Computed values

FeSi4P4 (P1, triclinic) by r2SCAN => temperature coefficient of the valence band edge at 300 K (fixed lattice) 0.11 meV/K, zero-point shift ΔE_VBM without lattice expansion 36 meV, phonon-induced shift of the valence band top at T = 300 K in a fixed cell 52 meV
HgBeSe2 (Pna2_1, orthorhombic) by r2SCAN => temperature coefficient of the valence band edge at 300 K (fixed lattice) 0.15 meV/K, zero-point shift ΔE_VBM without lattice expansion 45 meV, phonon-induced shift of the valence band top at T = 300 K in a fixed cell 73 meV